Simulation summary

Cs₂LiGdCl₆ (space group Fm-3m) by r2SCAN+rVV10 => DOS effective mass m_d* of the conduction band 29 mₑ, effective density of states in the conduction band at 300 K 3.8e+21 cm⁻³, energy separation to the next conduction band of the same spin 0.06 eV, separation between E_c↑ and E_c↓ 0.96 eV, hole effective mass m_h* 2.2 mₑ, m*_DOS,h 8.0 mₑ
C₄HF₃N₂O (space group P2₁/c) by r2SCAN+rVV10 => DOS effective mass m_d* of the conduction band 11 mₑ, effective density of states in the conduction band at 300 K 9e+20 cm⁻³, energy separation to the next conduction band 0.00 eV, hole effective mass m_h* 17 mₑ, m*_DOS,h 14 mₑ, effective density of states in the valence band at 300 K 1.4e+21 cm⁻³
MgMn₃TiO₈ (space group P1) by r2SCAN+U => DOS effective mass m_d* of the conduction band 2.3 mₑ, effective density of states in the conduction band at 300 K 8.7e+19 cm⁻³, energy separation to the next conduction band of the same spin 0.43 eV, hole effective mass m_h* 3.6 mₑ, m*_DOS,h 6.3 mₑ, effective density of states in the valence band at 300 K 3.9e+20 cm⁻³
C13H18ClNO2 (space group P-1) by r2SCAN+rVV10 => DOS effective mass m_d* of the conduction band 6.5 mₑ, effective density of states in the conduction band at 300 K 4.1e+20 cm⁻³, energy separation to the next conduction band 0.05 eV, hole effective mass m_h* 7.0 mₑ, m*_DOS,h 9.3 mₑ, effective density of states in the valence band at 300 K 7.2e+20 cm⁻³
TlIn₂NpBr₆ (space group R3) by r2SCAN+rVV10 => DOS effective mass m_d* of the conduction band 13 mₑ, effective density of states in the conduction band at 300 K 1.2e+21 cm⁻³, energy separation to the next conduction band of the same spin 0.06 eV, separation between E_c↑ and E_c↓ 0.33 eV, hole effective mass m_h* 39 mₑ, m*_DOS,h 10 mₑ
Sc₄N₂S₃ (space group C2/m) by r2SCAN => DOS effective mass m_d* of the conduction band 2.9 mₑ, effective density of states in the conduction band at 300 K 1.2e+20 cm⁻³, energy separation to the next conduction band 0.94 eV, hole effective mass m_h* 0.71 mₑ, m*_DOS,h 1.1 mₑ, effective density of states in the valence band at 300 K 3e+19 cm⁻³
CsZnRhF₆ (space group Imma) by r2SCAN => DOS effective mass m_d* of the conduction band 4.4 mₑ, effective density of states in the conduction band at 300 K 2.3e+20 cm⁻³, energy separation to the next conduction band 0.85 eV, hole effective mass m_h* 5.6 mₑ, m*_DOS,h 9.1 mₑ, effective density of states in the valence band at 300 K 6.9e+20 cm⁻³
CrAmOS₂ (space group C2/m) by r2SCAN => DOS effective mass m_d* of the conduction band 5.2 mₑ, effective density of states in the conduction band at 300 K 3e+20 cm⁻³, energy separation to the next conduction band of the same spin 0.02 eV, separation between E_c↑ and E_c↓ 0.73 eV, hole effective mass m_h* 3.2 mₑ, m*_DOS,h 3.3 mₑ
TlCaTmBr₆ (space group P-31c) by r2SCAN+rVV10 => DOS effective mass m_d* of the conduction band 2.5 mₑ, effective density of states in the conduction band at 300 K 1e+20 cm⁻³, energy separation to the next conduction band 0.00 eV, hole effective mass m_h* 0.80 mₑ, m*_DOS,h 0.76 mₑ, effective density of states in the valence band at 300 K 1.7e+19 cm⁻³
Na₂MnN₂ (space group Ibam) by r2SCAN => DOS effective mass m_d* of the conduction band 3.2 mₑ, effective density of states in the conduction band at 300 K 1.4e+20 cm⁻³, energy separation to the next conduction band of the same spin 0.00 eV, hole effective mass m_h* 3.3 mₑ, m*_DOS,h 8.8 mₑ, effective density of states in the valence band at 300 K 6.5e+20 cm⁻³
C₄H₁₄N₂O₆P₂Zn₂ (space group P2₁/c) by r2SCAN+rVV10 => DOS effective mass m_d* of the conduction band 2.1 mₑ, effective density of states in the conduction band at 300 K 7.7e+19 cm⁻³, energy separation to the next conduction band 0.77 eV, hole effective mass m_h* 9.4 mₑ, m*_DOS,h 9.1 mₑ, effective density of states in the valence band at 300 K 6.9e+20 cm⁻³
Ag2HfF8 (space group P-3m1) by r2SCAN => DOS effective mass m_d* of the conduction band 3.8 mₑ, effective density of states in the conduction band at 300 K 1.9e+20 cm⁻³, energy separation to the next conduction band of the same spin 0.00 eV, hole effective mass m_h* 0.62 mₑ, m*_DOS,h 7.5 mₑ, effective density of states in the valence band at 300 K 5.2e+20 cm⁻³
C₁₄H₈Cl₄N₂OS (space group P-1) by r2SCAN+rVV10 => DOS effective mass m_d* of the conduction band 8.1 mₑ, effective density of states in the conduction band at 300 K 5.8e+20 cm⁻³, energy separation to the next conduction band 0.00 eV, hole effective mass m_h* 39 mₑ, m*_DOS,h 13 mₑ, effective density of states in the valence band at 300 K 1.2e+21 cm⁻³
CaNiO(AsO4) (space group P212121) by r2SCAN+U => DOS effective mass m_d* of the conduction band 0.85 mₑ, effective density of states in the conduction band at 300 K 2e+19 cm⁻³, energy separation to the next conduction band of the same spin 0.00 eV, separation between E_c↑ and E_c↓ 1.78 eV, hole effective mass m_h* 6.2 mₑ, m*_DOS,h 7.2 mₑ
AuTc(PO₄)₂ (space group P-1) by r2SCAN => DOS effective mass m_d* of the conduction band 4.3 mₑ, effective density of states in the conduction band at 300 K 2.2e+20 cm⁻³, energy separation to the next conduction band of the same spin 2.30 eV, separation between E_c↑ and E_c↓ 0.94 eV, hole effective mass m_h* 1.4 mₑ, m*_DOS,h 1.2 mₑ
K₂BaHgCl₆ (space group R3) by r2SCAN+rVV10 => DOS effective mass m_d* of the conduction band 1.2 mₑ, effective density of states in the conduction band at 300 K 3.3e+19 cm⁻³, energy separation to the next conduction band 2.41 eV, hole effective mass m_h* 3.5 mₑ, m*_DOS,h 14 mₑ, effective density of states in the valence band at 300 K 1.3e+21 cm⁻³